Simulation summary

- Cd2SnSe2Te (space group Imm2): PET-MAD-S 1.6 (machine-learned potential) cell volume 312.3 Å³, number of formula units Z 2
- RhBS<sub>2</sub> (space group No. 122): r2SCAN+rVV10 cell volume 222.9 Å³, number of atoms in the cell 16, volume per atom 13.93 Å³
- Ta<sub>3</sub>Cd<sub>2</sub> (space group No. 139): GGA-PBEsol cell volume 187.3 Å³, number of atoms in the cell 10, volume per atom 18.73 Å³
- LaPd<sub>4</sub>In<sub>2</sub> (space group No. 139): r²SCAN cell volume (Z = 2) 270.6 Å³
- VTcN4H4 (space group Pbcm): r2SCAN+rVV10 cell volume 303.2 Å³, number of formula units Z 4
- CuCN (space group P6mm): rev-vdW-DF2 cell volume (Z = 1) 47.16 Å³, volume per atom 15.72 Å³
- BaMgNi<sub>5</sub>P<sub>2</sub> (space group No. 123): GGA-PBEsol cell volume 137.0 Å³, number of formula units Z 1, volume per atom 15.22 Å³
- HgZnAsBr (space group No. 33): r²SCAN cell volume 477.8 Å³, number of atoms in the cell 16
- antifluorite Mg<sub>2</sub>Ge: GGA-PBEsol cell volume 257.1 Å³, number of atoms in the cell 12, volume per atom 21.43 Å³
- Ni<sub>2</sub>Al (space group No. 62): EAM (force field) cell volume (Z = 4) 151.4 Å³
- Zn<sub>5</sub>In<sub>2</sub>Se<sub>8</sub> (space group No. 119): r²SCAN cell volume (Z = 2) 746.6 Å³
- cubic Rb<sub>3</sub>Bi: SevenNet-0 (machine-learned potential) cell volume 753.0 Å³, number of formula units Z 4, volume per atom 47.06 Å³
- CsRbK4O3 (space group I4mm): r²SCAN cell volume (18 atoms) 407.0 Å³
- VTaMoIr (space group No. 216): r²SCAN cell volume 242.3 Å³, number of formula units Z 4, volume per atom 15.14 Å³
- ScHO2 (space group R-3m): r2SCAN+D3(BJ) cell volume (hexagonal axes, Z = 3) 120.0 Å³
- GaS (space group No. 225): DFT-LDA cell volume (Z = 4) 134.7 Å³, volume per atom 16.84 Å³